According to HSE06, Tl4CsI5 in P4/mmm has a calculated VBM–CBM gap of 2.5 eV.
According to PBEsol, LiCa in P4/mmm (remark: doubtful: the cell and its end members may not have kept one structure) has a mixing enthalpy (reference states: Ca and Li, both in space group Fm-3m) of 13.25 meV atom⁻¹.